At the PBEsol+DMFT level, C4 Hf1 Nb2 W1 (No. 160) shows a Sommerfeld constant of 6.256 mJ/(mol K²).
According to PBEsol+DMFT, B2 Cr1 (No. 194) has a Sommerfeld constant of 3.345 mJ/(mol K²). Experimentally, B2 Cr1 (P6/mmm) has a Sommerfeld coefficient of 13.59 mJ/(mol K²).